crystal & space group & theory & remark & total magnetic moment per formula unit [μB] \\
\hline
PuAsSe & P4/nmm & DFT-PBEsol & - & 4.77 \\
ZrBr & C2/m & DFT-PBE & - & 0.1 \\
MnO$_4$Ti & P4/m & r²SCAN+U & the magnetic order is undecided & 3.0 \\
samarium borate & C2/c & DFT-HSE06 & 4f moments left out & 0.00 \\
AgAu$_4$In & C2/m & DFT-r2SCAN & - & 0.00 \\
Ir$_3$Sc$_2$Si$_2$ & Pbam & DFT-r2SCAN & - & 0.00 \\
Ba$_2$CuS$_3$ & Cmcm & DFT-r2SCAN & the magnetic order is undecided & 0.00 \\
As$_8$B$_{15}$InP$_8$ & C2 & r²SCANh & - & 0.00 \\
potassium metavanadate & R-3 & r²SCAN+U & - & 0.00 \\
N$_2$NaNb & R-3m & DFT-r2SCAN & - & 0.00 \\
spinel CoNi$_2$O$_4$ & Fd-3m & DFT-r2SCAN & - & 1.00 \\
Fe$_{26}$Mn$_3$ & R3m & DFT-r2SCAN & - & 58.74 \\
CePt2 & Fd-3m & DFT-PBE & - & 0.80 \\
GdPdPt$_4$ & F-43m & DFT-r2SCAN & - & 7.12 \\
GeMn$_4$S$_8$ & F-43m & DFT (LDA) & - & 14.23 \\
LaTl$_2$RbSeS$_2$ & P2$_1$/m, No. 11 & r²SCAN+rVV10 & - & 0.00 \\
MnRh & Pm-3m & rSCAN & other calculations of this phase find no net moment & 4.15 \\
Cu$_5$EuKPd$_5$ & Cmm2 & DFT-r2SCAN & another spin order may be lower & 6.64 \\
BCo$_2$Nb & P2$_1$/c & DFT-r2SCAN & - & 0.00 \\
CuK$_2$LiSe$_2$ & P-4m2 & DFT-r2SCAN & - & 0.00 \\
calcium pentafluoroaluminate & Pnma & DFT-r2SCAN & - & 0.00 \\
Co$_7$Ir$_5$ & P3m1 & DFT-PBEsol & not the ground state & 11.44 \\
IrMoNiSi$_2$ & P2$_1$/m & DFT-r2SCAN & the magnetic order is undecided & 0.00 \\
Al$_3$Co$_4$Cu$_2$Hf$_3$ & P3m1 & DFT-r2SCAN & - & 1.48 \\
NTiY$_3$ & Pm-3m & WC & another spin order may be lower & 2.51 \\
CsRb2KCl4 & I4/mmm & r²SCAN+rVV10 & - & 0.00 \\
Ca4CoNiO6 & C2/m & DFT-PBEsol & another spin order may be lower & 1.89 \\
Mn$_2$O$_4$W & P2$_1$/c & r²SCAN+U & - & 0.00 \\
CaTiF5 & C2/c & HLE17 & - & 1.00 \\
LaMnSi$_3$ & P6$_3$/mmc & DFT-PBE & another spin order may be lower & 1.21 \\
CuO$_2$Sn & I4mm & DFT-PBE & - & 0.00 \\
Cs2NpBr6 & Fm-3m & LDA+U & other calculations of this phase find no net moment & 3.00 \\